{"compound": "RbF(100) [Fm-3m]/ScF3(110) [Pm-3m] interface, fit 2", "method": "r2SCAN+rVV10", "work of separation [J/m²]": 0.924, "shortest distance across [Å]": 1.98, "interface dipole [eV]": -4.03}